Computed values

SevenNet-0 (machine-learned potential) predicts that In2AlP2As (P3m1) has a unit-cell volume (6 atoms) of 152.7 Å³ and a volume per atom of 25.46 Å³.
r2SCAN meta-GGA gives ScBC (No. 194) a cell volume (Z = 2) of 53.58 Å³ and a volume per atom of 8.930 Å³.
DFT (PBE) predicts that KBBr4 (Pmn21) has a unit cell volume (Z = 2) of 425.0 Å³.
r2SCAN meta-GGA predicts that VFe$_2$Pd$_6$ (No. 69) (remark: doubtful) has a unit cell volume of 513.4 Å³ and a number of formula units Z of 4.
r²SCAN-L predicts that NbIr$_2$ (No. 227) has a volume of the unit cell (Z = 8) of 389.0 Å³ and a volume per atom of 16.21 Å³.
r2SCAN meta-GGA gives Ba$_4$SbTe$_2$I (No. 67) a volume of the unit cell (Z = 4) of 1429 Å³.
r2SCAN meta-GGA predicts that LaCe$_2$YO$_6$ (No. 156) has a unit cell volume (10 atoms) of 153.7 Å³.
PET-OMAD-S (machine-learned potential) predicts that Sn$_2$BAs (No. 63) has a cell volume V of 316.2 Å³, a number of atoms in the cell of 16 and a volume per atom of 19.76 Å³.
r²SCAN+D3(BJ) predicts that Cd$_2$SnZnO$_4$ (No. 99) has a volume of the conventional unit cell (Z = 1) of 112.9 Å³.
r2SCAN meta-GGA predicts that NaLiCaMgBr$_6$ (No. 146) has a volume of the unit cell (hexagonal axes) of 824.2 Å³ and a number of atoms in the cell of 30.
vdW-DF-cx gives copper germanium sulfide (No. 44) a unit cell volume (Z = 2) of 223.2 Å³.
WC predicts that NaF$_3$ (No. 166) has a unit cell volume (hexagonal axes, Z = 3) of 143.2 Å³ and a volume per atom of 11.94 Å³.
PBE+D3(BJ) predicts that zirconium tetrachloride (No. 13) (remark: doubtful) has a cell volume V of 275.5 Å³, a number of atoms in the cell of 10 and a volume per atom of 27.55 Å³.
r²SCAN+rVV10 predicts that NiPdTe (P21/m) has a unit-cell volume (Z = 2) of 98.52 Å³.
WC gives Ba$_2$LaTaO$_6$ (No. 25) a volume of the conventional unit cell (10 atoms) of 178.1 Å³ and a volume per atom of 17.81 Å³.
r2SCAN meta-GGA gives calcium metaniobate (No. 55) a unit cell volume of 235.4 Å³, a number of atoms in the cell of 18 and a volume per atom of 13.08 Å³.
PET-OMat-S (machine-learned potential) predicts that HgGeSeTe (No. 123) has a conventional cell volume (4 atoms) of 105.1 Å³.
r2SCAN meta-GGA predicts that Pt2RhO4 (P42/mmc) has a cell volume V (14 atoms) of 173.0 Å³.
HSE06 hybrid DFT predicts that cesium hexafluorouranate(V) (No. 148) has a cell volume V (hexagonal axes) of 510.9 Å³ and a number of atoms in the cell of 24.
r2SCAN meta-GGA gives OsInO$_4$ (No. 14) a unit cell volume (Z = 2) of 143.5 Å³.
PET-OMat-S (machine-learned potential) gives ordered Hf$_{0.5}$Zr$_{1.5}$Cu (No. 10) a volume of the unit cell (12 atoms) of 230.9 Å³ and a volume per atom of 19.24 Å³.
DFT (PBEsol) predicts that In$_4$GaScN$_6$ (No. 8) has a conventional cell volume of 346.5 Å³ and a number of atoms in the cell of 24.
r2SCAN meta-GGA gives BiCdO2Cl (P21/m) a unit-cell volume of 190.2 Å³, a number of atoms in the cell of 10 and a volume per atom of 19.02 Å³.
DFT (PBEsol) predicts that antiperovskite La$_3$InN has a volume of the conventional unit cell of 129.9 Å³ and a number of atoms in the cell of 5.